When C6H4BClF3AsO2 (C2/c) is calculated with r2SCAN+D3(BJ), the enthalpy of formation is -0.7 eV per atom.